Calculated properties

crystal, symmetry, functional, result
calcium lanthanum copper oxide CaLa2Cu2O7, I4/mmm, r²SCAN, largest spin moment within a sphere 0.67 μB
Ca6PS4, Cmcm, r²SCAN, nearest neighbours (Ca–S) 2.79 Å; nearest neighbours (Ca–P) 2.90 Å